Compound; Space group; Theory; Remark; Result
A15 Mo3Sn; Pm-3n; TM; -; "unit cell volume 131.6 Å³; number of formula units Z 2"
rhombohedral CsRbHBr; R3m, No. 160; PET-MAD-S 1.6 (machine-learned potential); -; "conventional cell volume (hexagonal axes) 446.7 Å³; number of atoms in the cell 12"
Ge2TeS2Se; Cm; PET-OMAD-S+D3(BJ) (machine-learned potential); doubtful: it relaxed to a cell whose proportions differ from the given one's by over 8%; "volume of the conventional unit cell 312.6 Å³; number of formula units Z 2"
rhombohedral BaPtAl2; R-3m, No. 166; PET-OMat-S (machine-learned potential); -; "unit cell volume (hexagonal axes) 302.9 Å³; number of formula units Z 3"
fcc tungsten; -; DFT-PBEsol; -; "volume of the conventional unit cell (4 atoms) 63.92 Å³; volume per atom 15.98 Å³"
RbTaF6; Fm-3m; DFT-PBE; -; "cell volume (Z = 4) 873.3 Å³; volume per atom 27.29 Å³"
trigonal Sc3GaAl2N6; P-3m1, No. 164; PET-OMAD-S (machine-learned potential); -; "unit-cell volume 119.0 Å³; number of atoms in the cell 12; volume per atom 9.918 Å³"
tetragonal magnesium silicide; P4/nmm, No. 129; MACE-MPA-0 (machine-learned potential); -; unit cell volume (Z = 2) 119.6 Å³
minrecordite CaZn(CO3)2; -; r2SCAN+rVV10; -; "volume of the unit cell (hexagonal axes) 317.1 Å³; number of atoms in the cell 30; volume per atom 10.57 Å³"
rhombohedral Sn7Pb2Si5; R3m, No. 160; PET-OMAD-S (machine-learned potential); -; "unit cell volume (hexagonal axes) 1247 Å³; number of formula units Z 3"
tetragonal uranium tetraboride; P4/mbm, No. 127; SCAN; -; "conventional cell volume 193.8 Å³; number of atoms in the cell 20"
trigonal LaMgOsO6; P312, No. 149; DFT (r2SCAN); -; cell volume V (9 atoms) 120.1 Å³